DFT results

[HSE06] tetragonal Co2FeIn4 in I4/mmm (remark: doubtful: the cell isn't fully relaxed): cell volume V = 270.7 Å³, number of formula units Z = 2
[PBEsol] tetragonal ClLiORb2 in P4/mmm: unit cell volume (Z = 1) = 117.3 Å³
[LDA] hexagonal STeTi in P-6m2: cell volume (Z = 2) = 123.9 Å³
[r²SCAN+rVV10] monoclinic B2O6S in P21/c: unit cell volume = 378.7 Å³, number of formula units Z = 4
[r²SCAN+rVV10] tetragonal BeSb2Sn in P-4m2: cell volume = 112.1 Å³, number of atoms in the cell = 4
[r2SCAN] hexagonal Al2CuZr6 in P-62m: cell volume V = 185.1 Å³, number of formula units Z = 1, volume per atom = 20.57 Å³
[r2SCAN] KPdF3 in Pm-3m: unit cell volume (5 atoms) = 76.08 Å³
[BLYP] tetragonal CuFeSe2 in P-42m: volume of the conventional unit cell = 188.6 Å³, number of atoms in the cell = 8
[r2SCAN] hexagonal Hf2Se in P63/mmc: unit cell volume = 125.3 Å³, number of formula units Z = 2
[r²SCAN+rVV10] orthorhombic Al2Co2PbSi in Imma: volume of the unit cell = 367.5 Å³, number of formula units Z = 4
[HSE06] Zr3GaC in Pm-3m: cell volume (5 atoms) = 90.15 Å³
[r²SCAN+U] starovaite (Cu5KO13V3): unit-cell volume = 529.8 Å³, number of atoms in the cell = 44
[r²SCAN+U] orthorhombic CuNdO3 in Pnma: unit cell volume = 245.6 Å³, number of atoms in the cell = 20
[MACE-MPA-0 (machine-learned potential)] WMoN2 in Cc (remark: doubtful): unit cell volume = 317.7 Å³, number of atoms in the cell = 32
[PET-MAD-S 1.6 (machine-learned potential)] monoclinic Ir10NbV in C2/m: unit-cell volume (Z = 2) = 344.6 Å³
[GFN1-xTB (tight binding)] rhombohedral Si7Sn in R3m: volume of the conventional unit cell (hexagonal axes, 24 atoms) = 552.7 Å³, volume per atom = 23.03 Å³
[PBEsol] cubic SrF2 in Fm-3m: volume of the unit cell (Z = 4) = 191.8 Å³, volume per atom = 15.99 Å³
[MACE-MPA-0 (machine-learned potential)] Pt2GeSi in P21/m: unit-cell volume = 127.6 Å³, number of formula units Z = 2
[AM05] monoclinic AsGa6In2P6Sb in Cm: cell volume (32 atoms) = 742.9 Å³, volume per atom = 23.22 Å³
[PBEsol] monoclinic Al6Hf4NbW in C2/m: cell volume (Z = 2) = 416.4 Å³
[PET-OMat-S (machine-learned potential)] NaCl-type NNd: unit-cell volume = 137.7 Å³, number of atoms in the cell = 8, volume per atom = 17.21 Å³
[SevenNet-l3i5 (machine-learned potential)] tetragonal HfMg2O6Ti in P4mm: unit cell volume (10 atoms) = 135.3 Å³
[LDA] trigonal Al3As2P in P3m1: volume of the conventional unit cell = 129.5 Å³, number of formula units Z = 1
[PBE] tetragonal CHfNZr in P4/mmm: conventional cell volume = 49.38 Å³, number of formula units Z = 1